First-principles data

formula; space group; functional; μ_eff (free f ion, 300 K) [Bohr magnetons]
CeNiAs; No. 187; the free ion's multiplets; 2.6
Sm7Hg6Si2; No. 65; the free ion's multiplets; 1.6
La2YbO4I; P4/mmm; the free ion's multiplets; 4.5
Ca2EuSbO6; No. 146; the free ion's multiplets; 3.1
EuAc3O4S2; No. 156; the free ion's multiplets; 3.1
PrAuBi2; No. 129; the free ion's multiplets; 3.6
UNI; No. 129; the free ion's multiplets; 3.7
Eu(OH)2Br; P21/m; the free ion's multiplets; 3.1
Ba2EuSbO6; I4/m; the free ion's multiplets; 3.1